First-principles data

Hf3 Se6 Ta1 Te2 (space group #10) / r2SCAN+D3(BJ) / cell volume 309.1 Å³ / number of atoms in the cell 12 / volume per atom 25.75 Å³